compound & space group & system & method & result \\
\hline
NaCeClF$_{4}$ & C2/m & - & HSE06 hybrid DFT & computed band gap 2.33 eV \\
RuIrSe$_{4}$ & Pnma & - & r2SCAN meta-GGA & volume 19.1 Å³/atom \\
Cu15Ga4Si & P4/mmm & - & r2SCAN meta-GGA & interband ε2 (3 eV) 6.6; interband ε2 (5 eV) 7.2 \\
AmCl$_{3}$ & P6$_{3}$/m & - & r2SCAN meta-GGA & hole mass (in the ab plane) 5.0 m_e; hole mass (along c) 2.3 m_e \\
Y$_{3}$Zn$_{4}$Sn$_{4}$ & Immm & - & r2SCAN meta-GGA & nearest neighbours (Zn–Sn) 2.52 Å; nearest neighbours (Y–Sn) 3.24 Å; nearest neighbours (Y–Zn) 3.31 Å \\
NaVF$_{4}$ & P2$_{1}$/c & - & r²SCAN+U & mean Bader basin volume (Na) 8.4 Å³; mean Bader basin volume (V) 7.8 Å³; mean Bader basin volume (F) 15.1 Å³ \\
BSi$_{2}$P & I-42d & - & HSE06 hybrid DFT & lattice constant a 4.957 Å; lattice constant c 9.847 Å; density 2.689 g/cm³; mean distance to the nearest neighbour 2.081 Å; mean distance from Si to its 2 nearest neighbours 2.011 Å \\
Rb$_{2}$Tl$_{2}$PtO$_{6}$ & C2/m & - & r2SCAN meta-GGA & field gradient Vzz (Rb) -9.82 ×10²¹ V/m²; field gradient's asymmetry (Rb) 0.14; quadrupole coupling size (Rb) 31.7 MHz; highest NQR line (Rb) 15.9 MHz; field gradient Vzz (Tl) 22.7 ×10²¹ V/m²; field gradient's asymmetry (Tl) 0.03 \\
Sr$_{2}$Pt$_{6}$SnSi & C2/m & - & r2SCAN meta-GGA & colour CIELAB (L*) 78; colour CIELAB (a*) 1; colour CIELAB (b*) 0.00; colour CIELAB (C*) 1 \\
CoNi$_{6}$Pd & P4/mmm & - & r²SCAN + SOC & magnetic anisotropy energy -0.049 meV per magnetic atom; spin magnetisation 0.88 T \\
Sc3Sn & P63/mmc & - & r2SCAN meta-GGA & absorption of a small sphere in water (400 to 700 nm) 18 μm²/μm³; absorption of a small sphere in water (700 to 1350 nm) 6.5 μm²/μm³ \\
CaCu3Pt4O12 & Im-3 & - & r2SCAN meta-GGA & density 9.46 g/cm³; energy above competing phases 38 meV/atom \\
BaYb$_{2}$Si$_{3}$O$_{10}$ & P2$_{1}$/m & - & r²SCAN shifted to the HSE06 gap & refractive index at 589 nm (along b) 1.65; refractive index at 589 nm (nearly perpendicular to the bc plane) 1.66; refractive index at 589 nm (at 8° from c) 1.68 \\
CrW$_{2}$Se$_{4}$S$_{2}$ & Pc & - & r²SCAN+rVV10 & electrons per atom (filled shells, Cr 3d) 4.9; band centre from the Fermi level (filled shells, Cr 3d) -2.64 eV; electrons per atom (filled shells, W 5d) 5.0; band centre from the Fermi level (filled shells, W 5d) -2.97 eV; electrons per atom (filled shells, Se 4p) 4.2; band centre from the Fermi level (filled shells, Se 4p) -3.51 eV \\
CsMg$_{4}$B$_{3}$N$_{6}$ & Immm & - & HSE06 hybrid DFT & computed least direct gap 2.27 eV \\
Fe$_{2}$TiO$_{5}$ & Cmc2$_{1}$ & - & r²SCAN+U, with HSE06's ε∞ & highest vibration at Γ, with the longitudinal shift 834 cm⁻¹; largest principal refractive index 2.30 \\
C$_{4}$H$_{10}$N$_{10}$O$_{8}$P$_{2}$Zn$_{3}$ & C2/c & - & r²SCAN+rVV10 & formation energy -0.88 eV/atom \\
Li & Fm-3m & - & r2SCAN meta-GGA & mean Bader charge (Li) 0.83 e \\
Ba2CdAsP & Cmc21 & - & r²SCAN+rVV10 & field gradient Vzz (P) -5.42 ×10²¹ V/m²; field gradient's asymmetry (P) 0.75 \\
LiCeO2 & P21/c & - & r²SCAN+U & mean Bader charge (Li) 0.88 e; mean Bader charge (Ce) 2.05 e; mean Bader charge (O) -1.46 e \\
W$_{2}$MoSe$_{2}$Te$_{4}$ & P3m1 & point defect Vac$_{\mathrm{W}}^{0}$ (next to 6 Se), 36-atom supercell & r²SCAN+rVV10 & mean outward shift of the defect site's first shell of neighbours 0.039 Å; largest shift of a host atom 0.088 Å \\
La$_{3}$Cu$_{2}$Sn$_{2}$ & Immm & (011) facet, terminated by half a layer of La over Sn & r2SCAN meta-GGA & tensile surface stress averaged over directions 0.5 N/m \\
La2ScAg3 & P4/mmm & - & r2SCAN meta-GGA & resistivity times mean free path along worst axis 18.0 ×10⁻¹⁶ Ω m² \\
Sr$_{4}$N$_{2}$Br & R-3m & - & r²SCAN+rVV10 & interband ε2 (0.5 eV) 0.00; interband ε2 (0.75 eV) 0.00; interband ε2 (1 eV) 0.00; interband ε2 (1.25 eV) 0.07; interband ε2 (1.5 eV) 0.49; interband ε2 (2 eV) 1.3 \\
Ca$_{4}$Ag$_{2}$Ge & R-3m & - & r2SCAN meta-GGA & reflectance (450 nm) 55 %; reflectance (550 nm) 64 %; reflectance (633 nm) 60 %; reflectance (650 nm) 59 % \\
Fe$_{3}$Au & P4/mmm & - & r2SCAN meta-GGA & largest atomic moment 3.10 μB; magnetisation 1.90 T; size of the spin polarisation at Fermi level 60 % \\
Au$_{3}$Al$_{2}$ & Pnma & - & r2SCAN meta-GGA & states at Fermi level with spin-orbit coupling 0.21 per eV per atom \\
FePO4 & Cmcm & neutral Fe vacancy, Fe-rich & r²SCAN+U & formation energy 8.58 eV \\
ScHf$_{3}$Co$_{4}$ & Pmmm & - & r2SCAN meta-GGA & site moments (Sc) -0.25 μB \\
α-Al$_{2}$O$_{3}$ & R-3c & point defect Zr$_{\mathrm{Al}}$ & HSE06 hybrid DFT & transition level above valence band (+1/0) 6.14 eV; transition level below conduction band (+1/0) 1.96 eV; transition level above valence band (0/-1) 7.37 eV; transition level below conduction band (0/-1) 0.73 eV; transition level above valence band (-1/-2) 8.04 eV; transition level below conduction band (-1/-2) 0.05 eV \\
MgZn2O3 & Cc & at 300 K & r2SCAN meta-GGA & cubic forces at classical thermal displacements percent of harmonic 21; four phonon percent of heat carrying phonons scattering 7 \\
spinel Ho$_{2}$MgSe$_{4}$ & - & - & r²SCAN+rVV10 and r²SCAN & electron Frohlich coupling 1.31; electron polaron binding 37 meV; electron polaron mass 0.47 m_e; hole Frohlich coupling 1.95; hole polaron binding 56 meV; hole polaron mass 1.4 m_e \\